Computed values

* ScZrRu2 (P4/mmm): DFT-r2SCAN energy above hull 0.0 meV/atom, cohesive energy 6.28 eV/atom, states at Fermi level 0.35 per eV per atom, unenhanced Sommerfeld coefficient 3.32 mJ/(mol K²), density 8.36 g/cm³
* WFeNiIr (I-4m2): DFT-r2SCAN energy above hull 64 meV/atom, cohesive energy 6.24 eV/atom, states at Fermi level 0.48 per eV per atom, unenhanced Sommerfeld coefficient 4.48 mJ/(mol K²), density 15.61 g/cm³, formation energy with spin-orbit coupling -0.138 eV/atom
* LuScTa2O8 (P2): DFT-PBEsol mean electronic relative permittivity 4.959, mean linear thermal expansion coefficient at 300 K 2.670 10⁻⁶/K, mean Grüneisen parameter at 300 K 0.471, heat capacity at constant pressure at 300 K 228.4 J/(mol K), entropy at 298.15 K 235.8 J/(mol K), long-wavelength refractive index (mean over directions) 2.227
* beta′-MoO3 (P21/c): DFT-r2SCAN vibrational entropy (50 K) 4.8 J/(mol K), vibrational entropy (100 K) 18.0 J/(mol K), vibrational entropy (200 K) 48.4 J/(mol K), vibrational entropy (298 K) 74.4 J/(mol K), vibrational entropy (600 K) 132.0 J/(mol K), vibrational entropy (1000 K) 179.6 J/(mol K) [observed: MoO3 (orthorhombic, Pnma): standard entropy = 77.7 J/(mol K) (298 K)]
* YNiIr (Imma): DFT-r2SCAN energy above hull 0.0 meV/atom, cohesive energy 5.97 eV/atom, states at Fermi level 0.80 per eV per atom, unenhanced Sommerfeld coefficient 5.67 mJ/(mol K²), density 11.46 g/cm³, formation energy with spin-orbit coupling -0.676 eV/atom
* Ti2GaP (R-3m): PBEsol+DMFT electronic heat capacity coefficient γ 7.836 mJ/(mol K²)
* ordered Cd0.4Zn0.6O (Cmc21): PET-MAD, harmonic, on a structure that the potential relaxed and DFT didn't ratio of the lowest phonon gap's upper edge to its lower (1 if there is no gap) by a learned potential 1, zero-point energy by a learned potential 52.5 meV per atom, vibrational entropy at 298 K by a learned potential 50.0 J/(mol K)
* La3Zn9Ga2 (Immm): DFT-r2SCAN energy above hull 87 meV/atom, cohesive energy 2.57 eV/atom, states at Fermi level 0.54 per eV per atom, unenhanced Sommerfeld coefficient 17.6 mJ/(mol K²), density 6.92 g/cm³
* TiRhPt6BeSi (I4mm): r²SCAN, harmonic ratio of the lowest phonon gap's upper edge to its lower (1 if there is no gap) by r2SCAN 1.43, zero-point energy by r2SCAN 36.0 meV per atom, vibrational entropy at 298 K by r2SCAN 319 J/(mol K)
* Cu2CrSe4 (Ama2): PBEsol+DMFT electronic heat capacity coefficient γ 39.697 mJ/(mol K²)
* Pd3Sn (Fm-3m): PBEsol+DMFT electronic heat capacity coefficient γ 3.404 mJ/(mol K²)
* ScPtSi2 (Cmcm): DFT-r2SCAN energy above hull 50 meV/atom, cohesive energy 5.67 eV/atom, states at Fermi level 0.35 per eV per atom, unenhanced Sommerfeld coefficient 3.32 mJ/(mol K²), density 7.42 g/cm³, formation energy with spin-orbit coupling -0.901 eV/atom